Simulation summary

| crystal | symmetry | method | result |
|---|---|---|---|
| In2Ru2LaB | P4/mmm | PET-MAD-S 1.6 (machine-learned potential) | cell volume V (6 atoms) 111.1 Å³ |
| RuCo4NiCu2 | Immm | SevenNet-l3i5 (machine-learned potential) | cell volume V (16 atoms) 183.9 Å³ |
| Fe2Co2Al | R-3m | r2SCAN | cell volume V (hexagonal axes) 344.1 Å³; number of formula units Z 6 |
| Al2AuNi3Zr2 | P3m1 | r2SCAN | cell volume V 123.6 Å³; number of formula units Z 1; volume per atom 15.45 Å³ |
| Fe4Pt4Ge | I4/mmm | r2SCAN | cell volume V 250.2 Å³; number of formula units Z 2 |
| fluorite-type Ga2Au | - | CHGNet 0.3.0 (machine-learned potential) | cell volume V 239.5 Å³; number of atoms in the cell 12; volume per atom 19.96 Å³ |
| InYRa2O5 | Ima2 | r2SCAN | cell volume V 672.5 Å³; number of formula units Z 4 |
| Zn3PtLa2Ge4 | P-4m2 | r2SCAN | cell volume V (Z = 1) 195.8 Å³ |
| SnZr4C2Sb | P-6m2 | LDA | cell volume V 138.6 Å³; number of atoms in the cell 8 |
| NbTaTe5 | Pm | PET-OMAD-S (machine-learned potential) | cell volume V 241.6 Å³; number of atoms in the cell 7 |
| In5P3As2 | I-4m2 | PBEsol+D3(BJ) | cell volume V 524.3 Å³; number of formula units Z 2; volume per atom 26.21 Å³ |
| AlB8 | C2/m | r2SCAN | cell volume V (126 atoms) 997.9 Å³ |
| Fe2NiSi | F-43m | PET-OMat-S (machine-learned potential) | cell volume V 178.9 Å³; number of atoms in the cell 16; volume per atom 11.18 Å³ |
| NiY2SrO5 | P4/mbm | r²SCAN+U | cell volume V 227.9 Å³; number of formula units Z 2; volume per atom 12.66 Å³ |
| InMn2AgTe4 | I-42m | MACE-MPA-0+D3(BJ) (machine-learned potential) | cell volume V 513.4 Å³; number of atoms in the cell 16 |
| TiGeSi4N8 | I-4 | PBE | cell volume V 297.7 Å³; number of atoms in the cell 28 |